{"compound": "MgV4O10", "space_group": "P-1", "method": "G₀W₀@HSE06", "least direct gap within one spin by G0W0 from HSE06 [eV]": 2.99, "splitting of the conduction edge between the spins by G0W0 from HSE06 [eV]": 0.37, "band gap by G0W0 from HSE06 [eV]": 2.89, "splitting of the valence edge between the spins by G0W0 from HSE06 [eV]": 1.69}
{"compound": "Li2VF5", "space_group": "C2/c", "method": "G₀W₀@HSE06", "least direct gap within one spin by G0W0 from HSE06 [eV]": 6.51, "splitting of the conduction edge between the spins by G0W0 from HSE06 [eV]": 0.00, "band gap by G0W0 from HSE06 [eV]": 6.48, "splitting of the valence edge between the spins by G0W0 from HSE06 [eV]": 0.00}